K$_{2}$Tl$_{3}$AgBr$_{6}$ in C2/m
functional: hybrid DFT (HSE06)
calculated least direct gap: 3.61 eV
calculated band gap with spin-orbit coupling: 3.33 eV
calculated least direct gap with spin-orbit coupling: 3.47 eV

MgO, B$_\text{Mg}$–Ti$_\text{Mg}$ center
functional: hybrid DFT (HSE06)
remark: B_Mg–Ti_Mg can rearrange into a lower defect; another spin is within 0.1 eV
net spin moment (charge 0): 1 μB

Ta$_{4}$Mn in I4/m
functional: DFT (r2SCAN)
formation energy: 0.0 eV per atom

Sb4S2Se3Te in Pm
functional: PET-OMAD-S+D3(BJ) (machine-learned potential)
shear modulus (Hill average): 16.00 GPa
Young's modulus (Hill average): 42.77 GPa
Poisson's ratio (Hill average): 0.337

β-SnS in Cmcm, Sb$_\text{Sn}$
functional: hybrid DFT (HSE06)
remark: By its imaginary polar vibration the perfect crystal would distort at 0 K, and these numbers are for the undistorted form
transition level above valence band (+1/0): 0.57 eV
transition level below conduction band (+1/0): 0.00 eV

MgAg$_{5}$ in Amm2
functional: DFT (r2SCAN)
electrons per atom (filled shells, Ag 4d): 9.9
band centre from the Fermi level (filled shells, Ag 4d): -4.89 eV

LaMg$_{2}$Ag$_{4}$ in I4/mmm
functional: DFT (LDA)
volume: 19 Å³ per atom

CoGeO$_{3}$ in R$\bar{3}$
functional: r²SCAN+U
quadrupole coupling size (Ge): 9.58 MHz
highest NQR line (Ge): 1.60 MHz
field gradient Vzz (O): -7.36 ×10²¹ V/m²
field gradient's asymmetry (O): 0.50
quadrupole coupling size (O): 4.56 MHz
highest NQR line (O): 1.31 MHz

PdSe2 in C2/c
functional: r²SCAN + spin-orbit coupling
remark: The undoped crystal's own electrons and holes change the coefficient by 10 μV/K or more up to 10¹⁹ per cm³ at 300 K, up to 10²⁰ at 600 K and up to 10²¹ at 900 K, and the second set's often at heavier doping and lower temperature too. Those values, of which some even have their sign reversed, hang on the gap, and on giving electrons and holes the same relaxation time. r2SCAN usually makes a gap too narrow. HSE06 gives these bands a gap of 0.71 eV
undoped conductivity over relaxation time (300 K): 0.46 ×10¹⁸ per Ω m s
undoped conductivity over relaxation time (600 K): 5.4 ×10¹⁸ per Ω m s
undoped conductivity over relaxation time (900 K): 15 ×10¹⁸ per Ω m s

AuAg$_{8}$ in I4/mmm
functional: DFT (PBEsol)
formation energy: 0.0 eV per atom

MoAgAsS in P$\bar{3}$m1
functional: r²SCAN+rVV10
volume: 19 Å³ per atom

MnFe$_{3}$V$_{2}$(PO$_{4}$)$_{6}$ in P1
functional: r²SCAN+U
electron mass (at 2° from [11−1]): 8.1 m_e
electron mass (at 3° from [1−11]): 10 m_e

EuCl$_{2}$ in Pnma
functional: r²SCAN+rVV10
electrons per atom (filled shells, Eu 5d): 0.9
band centre from the valence band top (filled shells, Eu 5d): -5.77 eV
electrons per atom (filled shells, Eu 4f): 7.0
band centre from the valence band top (filled shells, Eu 4f): -0.10 eV
electrons per atom (filled shells, Cl 3p): 5.4
band centre from the valence band top (filled shells, Cl 3p): -5.35 eV

LaYFe$_{2}$Ge$_{4}$ in Pm
functional: DFT (r2SCAN)
states at the Fermi level per eV per atom of its element (La 5d): 0.39
states at the Fermi level per eV per atom of its element (La 4f): 0.080
states at the Fermi level per eV per atom of its element (Y 4d): 0.39
states at the Fermi level per eV per atom of its element (Fe 3d): 0.64
states at the Fermi level per eV per atom of its element (Ge 4s): 0.034
states at the Fermi level per eV per atom of its element (Ge 4p): 0.17

RhGeS in P21
functional: DFT (r2SCAN)
electron mass (at 14° from c): 0.84 m_e
electron mass (at 14° from the normal to the bc plane): 3.0 m_e
electron mass (along b): 4.3 m_e

HfZrMnCo in F$\bar{4}$3m
functional: DFT (r2SCAN)
net magnetic moment: 0.0 μB per atom

ordered In$_{0.5}$Ga$_{0.5}$As$_{0.5}$P$_{0.5}$ in R3m, (01$\bar{1}$8) facet, outermost layer GaAs, subsurface InP, from the bulk band edges
functional: r²SCAN+rVV10
surface ionization energy: 5.0 eV

Li$_{3}$Sb(111)/hexagonal BN(0001)
functional: r²SCAN+rVV10
work of separation: 0.30 J/m²
shortest distance across: 2.50 Å
interface dipole: 0.74 eV

Sc$_{2}$AlGeC in P4/mmm
functional: DFT (r2SCAN)
shear modulus: 70.1 GPa
Young's modulus: 175 GPa
Poisson ratio: 0.25
density: 4.20 g/cm³
hydrostatic bulk modulus: 117 GPa
universal anisotropy index: 0.54

AlGaN$_{2}$(000$\bar{1}$) covered by LaCu$_{2}$
functional: DFT (r2SCAN)
interface energy: 0.23 J/m²

ZrZnBi in I4/mmm
functional: r²SCAN+D3(BJ)+SOC
density of states within about 0.2 eV of the Fermi level: 0.481 states/eV per atom

Rh2PtTi2Al2 in R3m, 1 + 1 superlattice
functional: RPA@r²SCAN
formation energy: -0.9 eV per atom

ZnInPS in R3m, P on S's site
functional: hybrid DFT (HSE06)
transition level above valence band (0/-1): 0.05 eV
transition level below conduction band (0/-1): 1.64 eV

ZrN on InGaP2(110)
functional: r²SCAN with HSE06 band edges
remark: this method failed a lab check: a barrier's change between two contacts on one III–V crystal; this method failed a lab check: a barrier's change between two nitrides or other such compounds on Si or Ge
electron barrier: 0.55 eV
hole barrier: 1.18 eV

FrRbAt$_{2}$ in R$\bar{3}$m
functional: r²SCAN+rVV10
mean electron effective mass: 0.28 electron masses

C$_{20}$H$_{40}$Cl$_{2}$CoN$_{8}$O$_{6}$ in P$\bar{1}$
functional: r²SCAN+rVV10
energy above hull: 134 meV/atom
cohesive energy: 4.39 eV/atom
density: 1.47 g/cm³

La$_{2}$PdSn$_{4}$ in Amm2
functional: DFT (r2SCAN)
electrons per atom (filled shells, Sn 5s): 1.4
band centre from the Fermi level (filled shells, Sn 5s): -7.26 eV
electrons per atom (filled shells, Sn 5p): 2.7
band centre from the Fermi level (filled shells, Sn 5p): -2.34 eV

LaInGe$_{2}$ in P4$_{2}$mc
functional: DFT (r2SCAN)
wavelength (dip in reflectance): 510 nm
reflectance (dip in reflectance): 53 %

hexagonal BaCoO$_{3}$
functional: r²SCAN+U
formation energy: -2.0 eV per atom

ordered TiS$_{1.25}$Te$_{0.75}$ in P3m1, +2.4% uniaxial strain along [11-20], other dimensions held
functional: r²SCAN+D3(BJ)
lowest optical phonon at the zone centre (negative if imaginary): 14.79 cm⁻¹

Mg$_{4}$TiZn$_{5}$ in P4/mmm
functional: DFT (r2SCAN)
reflectance (450 nm): 71 %
reflectance (550 nm): 76 %
reflectance (633 nm): 72 %
reflectance (650 nm): 72 %

Fe$_{3}$Ni in P4/mmm
functional: DFT (r2SCAN)
site moments (Ni): 0.99 μB